tetragonal Sc₄RhIn₃ [No. 123] / r2SCAN meta-GGA / net magnetization: 0.0 μ_B/atom
hexagonal Zr₅CoSn₃ [No. 193] / r2SCAN meta-GGA / net magnetization: 0.1 μ_B/atom
tetragonal Fe₂NiZnN [No. 123] / PBEsol+SOC / net magnetization: 0.8 μ_B/atom
orthorhombic NaNi₄O₈ [No. 63] / r2SCAN meta-GGA (remark: the magnetic order is undecided) / net magnetization: 0.1 μ_B/atom
tetragonal MgRu₂B₂ [No. 127] / DFT (PBEsol) / net magnetization: 0.0 μ_B/atom
tetragonal Nd₂ScNO₃ [No. 107] / DFT (PBEsol) / net magnetization: 0.9 μ_B/atom
triclinic CuNiHfO₄ [No. 2] / r²SCAN+U / net magnetization: 0.0 μ_B/atom
orthorhombic Fe₃Sb₂O₄Br₄ [No. 64] / r²SCAN+U+rVV10 (remark: the magnetic order is undecided) / net magnetization: 0.0 μ_B/atom
monoclinic La₂TaNbO₈ [No. 8] / r2SCAN meta-GGA / net magnetization: 0.0 μ_B/atom
trigonal KAgPuBr₆ [No. 163] / r²SCAN+U / net magnetization: 0.4 μ_B/atom
tetragonal CrFe₅Cu₂ [No. 139] / PBEsol+SOC (remark: doubtful) / net magnetization: 0.8 μ_B/atom
orthorhombic Y₂Co₅Ge₄ [No. 69] / r2SCAN meta-GGA / net magnetization: 0.0 μ_B/atom
Co2CrGa [Fm-3m] / r2SCAN meta-GGA / net magnetization: 0.8 μ_B/atom; vs expt.: saturation moment per atom = 0.752 μB (L2_1 Heusler)
pyrochlore KOs₂O₆ / r2SCAN meta-GGA / net magnetization: 0.0 μ_B/atom
tetragonal Y₂ZrGa₂ [No. 127] / r2SCAN meta-GGA / net magnetization: 0.0 μ_B/atom
orthorhombic MnFeO₂(OH) [No. 60] / r²SCAN+U+rVV10 / net magnetization: 0.0 μ_B/atom